* powellite (CaMoO4), molybdenum self-interstitial, in the growth that favours it most: r2SCAN with HSE06 band edges (remark: further charges may be stable) E_f(q = +4, E_F = E_VBM) -7.58 eV, E_f(q = +3, E_F = E_VBM) -6.14 eV, E_f(q = +2, E_F = E_VBM) -4.09 eV, E_f(q = 0, E_F = E_VBM) 2.63 eV
* 4H-SiC (P63mc, no. 186), complex of a scandium substitutional on silicon and a vacant silicon site: DFT-HSE06 (remark: Sc_Si–v_Si(0) can rearrange into a lower defect; the host may rearrange around Sc_Si–v_Si(0); Sc_Si–v_Si(-1) can rearrange into a lower defect; Sc_Si–v_Si can rearrange into a lower defect) charge-state transition level (0/1-) referenced to the VBM 1.16 eV, charge-state transition level (0/1-) under the CBM 1.98 eV
* Si3Ge(210) (P-4m2) [diamond structure (310)] on a TcP3(100) (Pnma) substrate: r2SCAN+rVV10 with HSE06 band edges VBO (Si3Ge − TcP3) 0.273 eV, CBO (Si3Ge − TcP3) 0.148 eV
* Cu2GeTeSe2 (Imm2, no. 44): DFT-r2SCAN real part of the dielectric function at 633 nm 8.4, ε_2 at 633 nm 6.0
* intermetallic Mg2Pt (I4/mcm, no. 140): DFT-r2SCAN √⟨u_c²⟩ of Mg at 298 K 0.100 Å, square root of the mean-square displacement (MSD) of Mg along an axis normal to c at 298 K 0.104 Å, √⟨u_c²⟩ of Pt at 298 K 0.076 Å, square root of the mean-square displacement (MSD) of Pt along an axis normal to c at 298 K 0.085 Å
* hexagonal La2O3, nitrogen substitutional on oxygen: DFT-r2SCAN (remark: the host may rearrange around N_O(+5); N_O(+5) may not be converged; N_O(+4) may not be converged) charge-state transition level (5+/4+) referenced to the VBM 0.30 eV
* double perovskite Cs2KScCl6, electrons as charge carriers: HSE06 with spin–orbit coupling peak relaxation-time-normalized power factor at 300 K 21 ×10¹⁰ W/(m K² s), peak relaxation-time-normalized power factor at 600 K 22 ×10¹⁰ W/(m K² s), peak relaxation-time-normalized power factor at 900 K 20 ×10¹⁰ W/(m K² s)
* barium calcium ruthenium oxide Ba2CaRuO6 (I4/m, no. 87): SOGGA (remark: not the ground state) near-Fermi-level density of states (DOS, window half-width ≈ 0.4 eV) 0.414 states/eV per atom, spin polarization ratio near the Fermi energy 57.67 %, maximum local spin moment 1.169 Bohr magnetons
* matlockite-type BaFCl (P4/nmm), on the lattice of BaFBr: DFT-HSE06 theoretical min. direct gap 6.902 eV
* intermetallic CrPd9Al2 (P4/mmm, no. 123): DFT-r2SCAN DOS at E_F 0.75 per eV per atom
* TaPd2 on an InGaAs2(110) substrate: DFT-r2SCAN specific interface energy γ_i 0.58 J m-2
* zincospiroffite (Zn2Te3O8), at 300 K: DFT-r2SCAN median phonon MFP for thermal transport 13 nm, median phonon group velocity (heat-carrying modes) 1.9 km s⁻¹, median lifetime of heat-carrying phonons 6.6 ps
* InGaSb2(112) (P-4m2) [zincblende (110)] on AlSb(110) (F-43m): r2SCAN+rVV10 work of separation 1.36 J m-2, minimum film–substrate interatomic distance 2.65 Å, interface dipole Δ -0.04 eV
* intermetallic Pd2Zn (I4/mmm, no. 139): DFT-r2SCAN ε_2^inter(0.5 eV) 16, ε_2^inter(0.75 eV) 13, ε_2^inter(1 eV) 18, ε_2^inter(1.25 eV) 21, ε_2^inter(1.5 eV) 20, ε_2^inter(2 eV) 14
* C15 NbCo2: DFT-r2SCAN CIE L* 80, a* value 4, CIE b* 0.00, C* value in CIELAB color space 4
* niobium selenide Nb3Se4 (C2/m, no. 12): DFT-r2SCAN plasma frequency ω_p 1.13 eV, rms Fermi velocity ⟨v_F²⟩^(1/2) 2.09 ×10⁵ m/s, figure of merit ρ_0λ 92.0 ×10⁻¹⁶ Ω m², lowest Drude plasma frequency 0.60 eV, Drude plasma energy (maximum over directions) 1.51 eV, resistivity scaling figure of merit ρλ for the best axis 55.7 ×10⁻¹⁶ Ω m²